First-principles data

Calculations on the (103) surface of BaNi2Ge2 (I4/mmm) (no spin) with r2SCAN yield an E$_{vac}$ − E$_F$ of 3.22 eV.